LaOs$_{2}$In$_{2}$B (P4/mmm) by PET-OMat-S (machine-learned potential) => VRH shear modulus G 82.51 GPa, Hill Young's modulus E$_{H}$ 204.8 GPa, stiffness matrix element C11 301.1 GPa, stiffness matrix element C12 62.13 GPa, stiffness matrix element C13 68.83 GPa, stiffness matrix element C33 202.6 GPa
Ti$_{5}$FeSn$_{3}$ (Pbcm) by r2SCAN => n(Sn 5p) per atom summed over filled states 3.2, DOS-weighted average of E − E$_{F}$ over occupied Sn 5p states -2.95 eV
BaSr$_{2}$Ga$_{2}$Si$_{2}$, film, in (010) orientation,, approximately 12 Å thick, indexed in the ordered unit cell, with Na on the outermost Ba sites by PBEsol => E$_{vac}$ − E$_{F}$ 3.23 eV
SrCaMg$_{2}$F$_{8}$ (I$\bar{4}$) by r2SCAN => E$_{hull}$ 67 meV/atom, atomisation energy per atom 5.17 eV/atom, volumetric mass density 3.42 g/cm^3
NiRh$_{2}$Sb$_{3}$ (P2$_{1}$/m) by r2SCAN+rVV10 => cell volume per atom 17.9 Å³/atom
CoPt$_{2}$ (Cmcm) by r2SCAN => elastic stiffness C11 309 GPa, elastic stiffness C12 191 GPa, elastic stiffness C13 196 GPa, elastic stiffness C22 308 GPa, elastic stiffness C23 189 GPa, elastic stiffness C33 304 GPa
VMn2Co (Fm-3m) by r2SCAN => incompressibility 145 GPa
Ti2PdAl8 (P4/mmm) by r2SCAN => lightness (L*) 77, CIELAB red-green coordinate a* 1, CIELAB b* -1, chroma C* 1
MgNb$_{2}$Pt$_{9}$ (P4/mmm) by r2SCAN => PDOS(E$_{F}$) of niobium 4d orbitals per eV per atom of Nb 0.46, PDOS(E$_{F}$) of platinum 5d orbitals per eV per atom of Pt 0.13
ZnCrVO$_{4}$ (Imma) by r2SCAN+U shifted to the HSE06 gap => zero-frequency electronic refractive index 2.11, high-frequency dielectric constant 4.45, refractive index at a wavelength of 589 nm 2.20, static electronic birefringence 0.123, refractive-index anisotropy at 589 nm 0.215, Abbe value 12
C14H12O8SZn (P2/c) by r2SCAN+rVV10 => E$_{hull}$ 194 meV/atom, atomisation energy per atom 5.05 eV/atom, volumetric mass density 1.95 g/cm^3
InSbSe (Pm), F substituting for Se (F$_{\mathrm{Se}}$), 1b position, fractional coordinates 0.08, 0.5, 0.81 by r2SCAN+rVV10 with HSE06 band edges => zero-phonon line for hole capture in charge state -1 0.70 eV, Franck-Condon shift d$_{FC}$ for capture of a hole by a center of charge -1 0.36 eV, mean phonon energy of the q → q + 1 hole-capture transition with q = -1 14 meV, lower bound to the Huang-Rhys S factor for hole capture at a centre in charge state -1 25.5, classical barrier ΔE$_{b}$ for non-radiative hole capture in the -1 charge state 0.08 eV, vertical emission energy for radiative hole capture by the -1 state 0.35 eV